Simulation summary

formula	space group	method	sound velocity, longitudinal [km/s]	transverse sound velocity [km/s]	Debye temperature [K]	measured
chalcopyrite zinc tin diarsenide	I-42d, #122	revPBE+D3	4.32	2.38	268	transverse speed of sound 2.49 km/s, Debye temperature 266.4 K (calorimetric, extrapolated to 0 K, heat capacity)